Q: What does AM05 give for NaGeO6I in P312 (remark: without LO-TO splitting)?
A: The ω_max(Γ) is 692 cm^-1.